## Al3Co2Fe(100) surface (P4/mmm), outermost layer a half-occupied layer of Al, subsurface FeCo2
r2SCAN results
surface formation energy: 2.88 J/m²

## CsHO5Si2(010) surface (Pnma), outermost layer a half-occupied layer of O, subsurface a half-occupied layer of H, a half-occupied layer of O, Si, CsO, Si, 2 O, H, 2 O and Si
r2SCAN results
surface formation energy: 0.40 J/m²

## CuLa3O6(110) surface (P2/m), outermost layer O, subsurface O and LaO
r2SCAN results
surface formation energy: 0.80 J/m²

## Th3Sn2S3 (I4/mmm), (001) surface
r²SCAN+rVV10 results
surface formation energy: 0.92 J/m²

## Co2Sn4Zn(10-11) surface (R-3m), 7.2 Å thick film
r2SCAN results
surface formation energy: 0.92 J/m²

## MnMo5(213) surface (P4/mmm)
r2SCAN results
surface formation energy: 2.93 J/m²

## Sr3Zn3Al (C2/m), (001) surface, ending in SrZn over SrZn and Sr
r2SCAN results
surface formation energy: 0.59 J/m²

## Sc6Se5 (C2/m), (131) surface
r2SCAN results
surface formation energy: 0.46 J/m²